BaCuNiZn (space group R3m)
functional: r2SCAN
unit cell volume (hexagonal axes): 256.4 Å³
number of atoms in the cell: 12

H4PtSr2 (space group I4/mmm)
functional: vdW-DF3-opt1
unit cell volume: 197.4 Å³
number of formula units Z: 2

SrTiO3 (strontium titanium trioxide) (space group P4mm)
functional: PBEsol
unit cell volume: 59.09 Å³
number of atoms in the cell: 5

O2Sc2Se (space group I4/mmm)
functional: WC
unit cell volume: 144.2 Å³
number of formula units Z: 2